Simulation summary

Calculations on ThPtPb (P$\bar{6}$2m, no. 189) with SevenNet-0 (machine-learned potential) (remark: doubtful: it relaxed to a cell whose proportions differ from the given one's by over 8%) yield a unit cell volume (9 atoms) of 221.4 Å³ and a volume per atom of 24.59 Å³.

Calculations on Zn$_{3}$Re$_{4}$Si$_{5}$O$_{6}$N$_{10}$ (Pm, no. 6) with PBEsol yield a unit cell volume (28 atoms) of 271.0 Å³.

Calculations on BaSF (C2/m) with HSEsol+SOC yield a unit cell volume (Z = 4) of 263.5 Å³ and a volume per atom of 21.96 Å³.

With MACE-MPA-0 (machine-learned potential), we obtain for Hf$_{3}$In$_{2}$Al (P4/mmm, no. 123) a unit cell volume of 124.2 Å³ and a number of formula units Z of 1.

With rVV10, we obtain for C$_{2}$H$_{7}$N$_{3}$O$_{2}$ (P$\bar{1}$, no. 2) a unit cell volume of 218.0 Å³ and a number of formula units Z of 2.

With vdW-DF-cx, we obtain for hexagonal sodium antimonide a unit cell volume of 237.4 Å³, a number of atoms in the cell of 8 and a volume per atom of 29.67 Å³.

With optB88-vdW, we obtain for KF$_{5}$ (I4$_{1}$/amd, no. 141) a unit cell volume of 354.2 Å³ and a number of formula units Z of 4.

Calculations on RuCo$_{3}$Ni$_{3}$ (R3m, no. 160) with r²SCAN yield a unit cell volume (hexagonal axes, 21 atoms) of 236.8 Å³.

Calculations on TiMoCu$_{6}$ (P4/mmm, no. 123) with r²SCAN yield a unit cell volume (8 atoms) of 103.4 Å³.

Calculations on BaPo(BO3)2 (R-3) with r²SCAN yield a unit cell volume (hexagonal axes, 30 atoms) of 429.6 Å³.

With r2SCAN+rVV10, we obtain for CsSmSiS$_{4}$ (P2$_{1}$2$_{1}$2$_{1}$, no. 19) a unit cell volume of 754.3 Å³, a number of atoms in the cell of 28 and a volume per atom of 26.94 Å³.

With PET-OMAD-S (machine-learned potential), we obtain for Ag$_{2}$Al$_{2}$S$_{2}$TeSe (P1, no. 1) a unit cell volume of 188.5 Å³ and a number of formula units Z of 1.

Calculations on Y$_{3}$InZrN$_{4}$ (P4/nmm, no. 129) with r²SCAN yield a unit cell volume of 282.4 Å³, a number of formula units Z of 2 and a volume per atom of 15.69 Å³.

With r2SCAN+rVV10, we obtain for Rb$_{4}$NaLa$_{2}$TaO$_{8}$ (Cmce, no. 64) a unit cell volume of 1106 Å³ and a number of atoms in the cell of 64.

Calculations on ZrAgAl (P$\bar{6}$m2, no. 187) with r²SCAN yield a unit cell volume (3 atoms) of 55.86 Å³.

Calculations on Ti$_{2}$CoCu (P4/mmm, no. 123) with PET-OMat-S (machine-learned potential) yield a unit cell volume of 54.99 Å³, a number of formula units Z of 1 and a volume per atom of 13.75 Å³.